C8H11NO3S2 (P-1) by r2SCAN+rVV10 -> energy separation between the two highest valence bands 0.26 eV
ZrPO4 (No. 8) by r2SCAN -> energy separation between the two highest valence bands 0.92 eV
Cs2HfSeS2 (No. 63) by r2SCAN+rVV10 -> energy separation between the two highest valence bands 0.12 eV
radium rhodium fluoride (RaRhF5) (No. 71) by r2SCAN -> energy separation between the two highest valence bands 0.05 eV
sodalite-type Na4Ga3Ge3O12Cl by r2SCAN -> energy separation between the two highest valence bands 0.00 eV
erbium vanadium oxide (ErVO4) (No. 141) by r2SCAN -> energy separation between the two highest valence bands 0.08 eV
mercury thallium sulfide (Hg3Tl2S2) (No. 65) by r2SCAN+rVV10 -> energy separation between the two highest valence bands 0.97 eV
C13H17BrN2O (No. 4) by r2SCAN+rVV10 -> energy separation between the two highest valence bands 0.00 eV
C8H8O5 (No. 2) by r2SCAN+rVV10 -> energy separation between the two highest valence bands 0.01 eV
cesium terbium cadmium selenide (CsTbCdSe3) (No. 63) by r2SCAN+rVV10 -> energy separation between the two highest valence bands 0.01 eV
BaIn2Sb4 (Pnma) by r2SCAN+rVV10 -> energy separation between the two highest valence bands 0.13 eV
Cs2TaF7 (C2/c) by r2SCAN -> energy separation between the two highest valence bands 0.00 eV